{"compound": "trigonal caesium silver bismuth iodide (Cs2AgBiI6)", "space_group": "No. 164", "method": "r2SCAN+rVV10", "unit cell volume (10 atoms) [Å³]": 425.8}
{"compound": "monoclinic AsCsGe3La8O9Zn4", "space_group": "No. 11", "method": "DFT-r2SCAN", "unit cell volume (52 atoms) [Å³]": 1039}
{"compound": "NbSnSe2S2", "space_group": "P2/m", "method": "PBE+D3(BJ)", "cell volume (6 atoms) [Å³]": 135.3, "volume per atom [Å³]": 22.55}
{"compound": "Ta2NbRu3", "space_group": "P4/mmm", "method": "PET-OMAD-S (machine-learned potential)", "volume of the unit cell (6 atoms) [Å³]": 93.37, "volume per atom [Å³]": 15.56}
{"compound": "rhombohedral AgAlSSe", "space_group": "No. 160", "method": "revPBE+D3(BJ)", "unit cell volume (hexagonal axes, 12 atoms) [Å³]": 271.8}
{"compound": "orthorhombic HgO2Sr", "space_group": "No. 58", "method": "DFT-r2SCAN", "volume of the unit cell [Å³]": 142.2, "number of atoms in the cell": 8}
{"compound": "Zr2CoGe2", "space_group": "C2/m", "method": "DFT-PBEsol", "unit cell volume (20 atoms) [Å³]": 328.6}
{"compound": "NTi2Zn MAX phase", "method": "DFT-r2SCAN", "volume of the unit cell [Å³]": 104.0, "number of atoms in the cell": 8, "volume per atom [Å³]": 13.00}